Fe6Ni8AlGa [Cmmm] / DFT-PBEsol / unit-cell volume 351.2 Å³ / number of formula units Z 2
face-centered cubic copper / DFT-PBEsol / volume of the conventional unit cell 44.88 Å³ / number of atoms in the cell 4 / volume per atom 11.22 Å³
CaZnSe2 [I-42d] / MACE-MPA-0 (machine-learned potential) (remark: doubtful: it relaxed to a cell whose proportions differ from the given one's by over 8%) / cell volume (Z = 4) 432.0 Å³
Si8GeC5Sn2 [Cm] / MACE-MPA-0 (machine-learned potential) / unit cell volume 505.4 Å³ / number of atoms in the cell 32
LaAuTe2 [C2/m] / MACE-MPA-0 (machine-learned potential) (remark: doubtful: it relaxed to a cell whose proportions differ from the given one's by over 8%) / conventional cell volume 293.1 Å³ / number of atoms in the cell 8
HfSSe [P3m1] / PET-OMAD-S+D3(BJ) (machine-learned potential) / volume of the conventional unit cell (3 atoms) 64.12 Å³
Pt3Ga2 [P-3m1] / DFT-PBEsol / volume of the unit cell 82.78 Å³ / number of formula units Z 1
Ti4Y2O9 [R3] / MACE-MPA-0 (machine-learned potential) / volume of the unit cell (hexagonal axes) 511.1 Å³ / number of atoms in the cell 45
ordered Sc0.25Al0.75N [Pm-3m] / DFT (LDA) / unit-cell volume 71.46 Å³ / number of atoms in the cell 8 / volume per atom 8.933 Å³
HfAgGe [I4/mmm] / PET-MAD-S 1.6 (machine-learned potential) / unit-cell volume 215.3 Å³ / number of atoms in the cell 12
La4Au2O9 [P-421c] / DFT-r2SCAN / volume of the conventional unit cell 473.1 Å³ / number of formula units Z 2 / volume per atom 15.77 Å³
K2Pd3Se4 [Fddd] / r2SCAN+rVV10 / conventional cell volume 1787 Å³ / number of formula units Z 8
NaLaHfNbO6 [F-43m] / SevenNet-0 (machine-learned potential) / volume of the conventional unit cell (40 atoms) 543.0 Å³
ReP [P-6m2] / DFT-r2SCAN / unit cell volume 28.34 Å³ / number of atoms in the cell 2
Ta4CP [C2/m] / SevenNet-0 (machine-learned potential) (remark: doubtful: it relaxed to a cell whose proportions differ from the given one's by over 8%) / volume of the unit cell (12 atoms) 196.0 Å³
K4Te3 [R-3m] / r2SCAN+rVV10 / volume of the unit cell (hexagonal axes) 889.6 Å³ / number of formula units Z 3